Calculated properties

r²SCAN+U, from the elastic constants predicts that FeTi2O5 (space group Cmcm) has a polycrystalline longitudinal sound velocity of 8.12 km s⁻¹, a polycrystalline transverse sound velocity of 3.99 km s⁻¹ and an elastic Debye temperature of 587 K.
r²SCAN, from the elastic constants predicts that Ca<sub>2</sub>Cu<sub>3</sub>Zn<sub>8</sub>Al<sub>6</sub> (space group R-3m, #166) has a polycrystalline longitudinal sound velocity of 5.65 km s⁻¹, a polycrystalline transverse sound velocity of 3.37 km s⁻¹ and an elastic Debye temperature of 442 K.